According to HSE06+D3, AuAlTe2 (I-42d) has a volume of the conventional unit cell (16 atoms) of 457.0 Å³.
According to vdW-DF-cx, TmNi2B2C (I4/mmm) has a volume of the conventional unit cell of 125.6 Å³ and a number of formula units Z of 2.
According to r2SCAN+D3(BJ), CoO2 (R-3m) has a volume of the conventional unit cell (hexagonal axes) of 87.81 Å³ and a number of formula units Z of 3.
According to r2SCAN, Ru (Fm-3m) has a volume of the conventional unit cell of 54.21 Å³ and a number of atoms in the cell of 4.
At the PBEsol level, Fe3AlSiGe (P4/nmm) shows a volume of the conventional unit cell (Z = 2) of 133.7 Å³ and a volume per atom of 11.14 Å³.
At the PBE+U level, Li3VP2O8 (C2/m) shows a volume of the conventional unit cell (Z = 2) of 280.6 Å³ and a volume per atom of 10.02 Å³.
According to r2SCAN, CrN2 (P63/mmc) has a volume of the conventional unit cell (6 atoms) of 46.74 Å³.
At the PBEsol level, CaY2Al9 (R-3m) shows a volume of the conventional unit cell (hexagonal axes) of 703.9 Å³ and a number of atoms in the cell of 36.
According to PET-OMat-S (machine-learned potential), Ta5Co (C2/m) has a volume of the conventional unit cell (Z = 2) of 203.8 Å³.
At the SevenNet-0+D3(BJ) (machine-learned potential) level, CdSbO2F (P21/m) shows a volume of the conventional unit cell of 157.0 Å³ and a number of atoms in the cell of 10.
At the PBEsol+D3(BJ) level, CsRb2TeF (P4/mmm) shows a volume of the conventional unit cell of 163.4 Å³, a number of atoms in the cell of 5 and a volume per atom of 32.67 Å³.
At the r2SCAN+rVV10 level, PdMo13S26 (R3) shows a volume of the conventional unit cell (hexagonal axes) of 2225 Å³ and a number of formula units Z of 3.
According to PBE, MgSeO (R3) has a volume of the conventional unit cell (hexagonal axes, Z = 12) of 547.1 Å³ and a volume per atom of 15.20 Å³.
According to r2SCAN, K2La2IrO7 (R-3c) has a volume of the conventional unit cell (hexagonal axes, Z = 6) of 1091 Å³.
At the r2SCAN+rVV10 level, AlSiCN (P3m1) shows a volume of the conventional unit cell (Z = 1) of 41.40 Å³.
According to SevenNet-0 (machine-learned potential), BaSrSbBr (R3m) has a volume of the conventional unit cell (hexagonal axes, Z = 3) of 483.3 Å³ and a volume per atom of 40.27 Å³.